Simulation summary

1. P6/mmm LaZn5(10-10) on Amm2 BaTiO3(100): r²SCAN+rVV10 shortest distance across 2.10 Å, interface dipole -1.02 eV
2. P4/mmm MnGa(001)/Pnma YScO3(100) interface: r²SCAN+rVV10 shortest distance across 2.03 Å
3. F-43m BP(100)/P4/nmm NdOBr(001) interface: r²SCAN+rVV10 shortest distance across 3.30 Å
4. P4_2/mnm V8N(100)/Fm-3m GeTe(100) interface: r²SCAN+rVV10 shortest distance across 2.52 Å, interface dipole 0.265 eV
5. P63/mmc Cr2AlC(0001) on P-4m2 Si3Ge(110) [diamond structure (100)]: r²SCAN+rVV10 shortest distance across 2.29 Å, interface dipole 0.12 eV
6. P6_3/mmc PtSb(10-11)/P4_2/mnm MgF2(110) interface: r²SCAN+rVV10 shortest distance across 2.89 Å, interface dipole -0.57 eV
7. P6/mmm HfB2(0001)/R-3m Bi2Se3(0001) interface: r²SCAN+rVV10 shortest distance across 2.59 Å, interface dipole -0.38 eV
8. Fm-3m Au(100)/Cmce KO(010) interface: r²SCAN+rVV10 shortest distance across 3.05 Å, interface dipole 2.63 eV
9. P6_3/mmc NiAs(10-10)/F-43m CdSe(110) interface: r²SCAN+rVV10 shortest distance across 2.46 Å, interface dipole 0.18 eV
10. Cmc21 MoP2(111) on F-43m ZnSe(110): r²SCAN+rVV10 shortest distance across 2.37 Å, interface dipole -0.00256 eV
11. I-42m Cu2HgSiTe4(110)/P3_221 SiO2(10-11) interface, lattice match 2: r²SCAN+rVV10 shortest distance across 1.67 Å
12. P-3m1 Zr5Te6(11-20)/Pm-3m Ca3BiN(110) interface: r²SCAN+rVV10 shortest distance across 1.88 Å, interface dipole 2.37 eV
13. Fm-3m LiI(100) on Pm-3m SrZrO3(100): r²SCAN+rVV10 shortest distance across 1.90 Å, interface dipole 2.68 eV
14. Fm-3m TiN(100)/P4_2/mnm TaO2(100) interface: r²SCAN+rVV10 shortest distance across 1.92 Å, contact potential -1.50 eV
15. I4/mmm MoSi2(001)/I-42d SiO2(110) interface: r²SCAN+rVV10 shortest distance across 1.65 Å
16. Fm-3m Ag(110) on F-43m CuBr(110): r²SCAN+rVV10 shortest distance across 2.68 Å, interface dipole -0.698 eV
17. Fm-3m Pt(111)/Fm-3m PbF2(111) interface: r²SCAN+rVV10 shortest distance across 2.22 Å, interface dipole 0.563 eV
18. Fm-3m HoTe(100)/Pm-3m Na3OCl(100) interface: r²SCAN+rVV10 shortest distance across 2.13 Å, interface dipole 1.74 eV
19. I-42d SiO2(110) on C2/c Nb2O5(111): r²SCAN+rVV10 shortest distance across 1.65 Å
20. F-43m NiMnSb(110)/Pnma GdScO3(001) interface: r²SCAN+rVV10 shortest distance across 1.90 Å, interface dipole 0.63 eV
21. P6_3/mmc NiAs(10-10)/P-3c1 Mg4Nb2O9(0001) interface: r²SCAN+rVV10 shortest distance across 2.75 Å, interface dipole 0.14 eV
22. F-43m CdS(110)/Ima2 Ba2In2O5(100) interface: r²SCAN+rVV10 shortest distance across 2.09 Å, interface dipole 0.43 eV
23. I-43d Bi4Ge3O12(110)/F-43m CdS(110) interface: r²SCAN+rVV10 shortest distance across 2.20 Å
24. Pmmn CuTe(001)/P4_2/mnm TiO2(110) interface: r²SCAN+rVV10 shortest distance across 3.16 Å, interface dipole -0.586 eV
25. Fm-3m Au(110) on R-3m RbHoS2(10-14): r²SCAN+rVV10 shortest distance across 2.42 Å, interface dipole 1.98 eV
26. I4_1/amd Sn(110)/Pmn2_1 Cu3PSe4(110) interface: r²SCAN+rVV10 shortest distance across 2.59 Å, interface dipole -0.0821 eV
27. Pm-3m YMg(111) on C2/c Nb2O5(100): r²SCAN+rVV10 shortest distance across 2.01 Å, interface dipole -2.12 eV
28. Fm-3m LaSe(100) on Fm-3m PbSe(100): r²SCAN+rVV10 shortest distance across 3.08 Å
29. P6_3/mmc Co(0001)/P3_121 B2O3(01-11) interface: r²SCAN+rVV10 shortest distance across 1.99 Å, interface dipole 0.471 eV
30. P3_121 GeO2(10-11)/I23 Bi12GeO20(100) interface: r²SCAN+rVV10 shortest distance across 1.73 Å
31. Pnma TiSi(210) on I41/a HfGeO4(001): r²SCAN+rVV10 shortest distance across 2.01 Å, interface dipole 0.27 eV
32. I4/mcm Cr5B3(112)/Fm-3m PbS(111) interface: r²SCAN+rVV10 shortest distance across 1.85 Å